Task: estimate the r²SCAN+rVV10 with HSE06 band edges result for Ba₅Nb₄O₁₅(0001) [P3̄m1] on SrHBr(001) [P4/nmm].
Answer: valence-band offset (Ba₅Nb₄O₁₅ minus SrHBr) 0.74 eV and conduction-band offset (Ba₅Nb₄O₁₅ minus SrHBr) 0.06 eV

Task: estimate the r²SCAN+rVV10 with HSE06 band edges result for F-43m GaAs(110) on F-43m CdTe(110).
Answer: valence-band offset (GaAs minus CdTe) 0.45 eV and conduction-band offset (GaAs minus CdTe) 0.46 eV
Experiment gives the interface of GaAs with CdTe a valence band offset of 0.1 eV (in size, average, CdTe(111) on GaAs(001), photoemission) and a conduction band offset of 0.13 eV (in size, (110) face, crystalline CdTe on cleaved GaAs(110), photoemission).

Q: What does r²SCAN+rVV10 with HSE06 band edges give for Ga₂AsP(100) [P4̄m2] [zincblende (110)] on AgAuF₄(110) [I4/mcm]?
A: The valence-band offset (Ga₂AsP minus AgAuF₄) is 1.70 eV and the conduction-band offset (Ga₂AsP minus AgAuF₄) is 1.16 eV.

Q: What does r²SCAN+rVV10 with HSE06 band edges give for P213 FeSi(110) on F-43m GaSb(110)?
A: The valence-band offset (FeSi minus GaSb) is -0.328 eV and the conduction-band offset (FeSi minus GaSb) is 0.514 eV.

Task: estimate the r²SCAN+rVV10 with HSE06 band edges result for Pmn21 Cu2HgSiSe4(110) on P63/mmc Zr2N2S(0001).
Answer: valence-band offset (Cu₂HgSiSe₄ minus Zr₂N₂S) 0.50 eV and conduction-band offset (Cu₂HgSiSe₄ minus Zr₂N₂S) 0.10 eV

Q: What does r²SCAN+rVV10 with HSE06 band edges give for YOF(0001) [R3̄m] on SnO₂(100) [P4₂/mnm]?
A: The valence-band offset (YOF minus SnO₂) is 0.61 eV and the conduction-band offset (YOF minus SnO₂) is 4.42 eV.

Task: estimate the r²SCAN+rVV10 with HSE06 band edges result for MgGeP₂(110) [I4̄2d] on Ba₃P₁₄(010) [P2₁/c].
Answer: valence-band offset (MgGeP₂ minus Ba₃P₁₄) 0.72 eV and conduction-band offset (MgGeP₂ minus Ba₃P₁₄) 0.37 eV

Q: What does r²SCAN+rVV10 give for F-43m ZnS(110) on I-42d ZnGeP2(110) (remark: not checked against measurements)?
A: The valence-band offset (ZnS minus ZnGeP₂) is -1.07 eV and the conduction-band offset (ZnS minus ZnGeP₂) is 0.24 eV.